## Ba2Pd6SnB in R-3m
r²SCAN results
reflectance (450 nm): 42 %
reflectance (550 nm): 53 %
reflectance (633 nm): 52 %
reflectance (650 nm): 50 %

## ScMoAl2 in Immm
r²SCAN results
reflectance (450 nm): 53 %
reflectance (550 nm): 55 %
reflectance (633 nm): 55 %
reflectance (650 nm): 55 %